First-principles data

1. monoclinic PbGaPuO5 [#15]: r²SCAN+U hull distance 117 meV/atom, crystal density 8.15 g/cm³
2. hexagonal TbZn3As3 [#194]: r²SCAN (remark: 4f levels left out) hull distance 0.0 meV/atom, crystal density 6.44 g/cm³
3. monoclinic CuSeO3 [#11]: r²SCAN+rVV10 hull distance 34 meV/atom, atomization energy per atom 3.87 eV atom⁻¹, crystal density 4.61 g/cm³
4. monoclinic CaCuF5 [#15]: r²SCAN hull distance 9 meV/atom, atomization energy per atom 4.24 eV atom⁻¹, crystal density 3.42 g/cm³
5. rhombohedral Pb2CoTeO6 [#148]: r²SCAN+U hull distance 28 meV/atom, crystal density 8.95 g/cm³, ΔHf (incl. SOC) -1.237 eV atom⁻¹ [observed: Pb2CoTeO6 (cubic, Fm-3m): density = 8.994 g/cm³ (single crystal, X-ray density from cell)]
6. RbIBrF [R3m]: r²SCAN+rVV10 hull distance 79 meV/atom, atomization energy per atom 2.66 eV atom⁻¹, crystal density 3.60 g/cm³, ΔHf (incl. SOC) -1.494 eV atom⁻¹
7. triclinic C28H18N6 [#2]: r²SCAN+rVV10 hull distance 265 meV/atom, atomization energy per atom 5.42 eV atom⁻¹, crystal density 1.49 g/cm³
8. rhombohedral Rb4PbBr6 [#167]: r²SCAN+rVV10 hull distance 0.0 meV/atom, atomization energy per atom 3.14 eV atom⁻¹, crystal density 4.15 g/cm³, ΔHf (incl. SOC) -1.725 eV atom⁻¹
9. rhombohedral GaTc3O12 [#161]: r²SCAN hull distance 0.0 meV/atom, atomization energy per atom 5.01 eV atom⁻¹, crystal density 3.28 g/cm³
10. C10H10F3NO7 [P-1]: r²SCAN+rVV10 hull distance 225 meV/atom, atomization energy per atom 4.86 eV atom⁻¹, crystal density 1.86 g/cm³
11. BaNi2Sc8O15 [Cmc21]: r²SCAN+U hull distance 13 meV/atom, crystal density 4.53 g/cm³
12. orthorhombic Y3RhSi3 [#62]: r²SCAN hull distance 12 meV/atom, atomization energy per atom 5.53 eV atom⁻¹, crystal density 5.40 g/cm³
13. triclinic C13H13F3O2 [#2]: r²SCAN+rVV10 hull distance 194 meV/atom, atomization energy per atom 4.90 eV atom⁻¹, crystal density 1.56 g/cm³
14. LiGaV4O8 [I-4]: r²SCAN+U hull distance 3 meV/atom, crystal density 4.68 g/cm³
15. Cs2Hg3Br8 [C2/m]: r²SCAN+rVV10 hull distance 43 meV/atom, atomization energy per atom 2.20 eV atom⁻¹, crystal density 4.94 g/cm³, ΔHf (incl. SOC) -0.993 eV atom⁻¹
16. monoclinic NH4Sc(NH3)F4 [#5]: r²SCAN+rVV10 hull distance 0.0 meV/atom, atomization energy per atom 4.17 eV atom⁻¹, crystal density 2.18 g/cm³